CdMgGe2P4 (space group I-4, tetragonal) by PBEsol -> conventional cell volume 352.0 Å³, number of atoms in the cell 16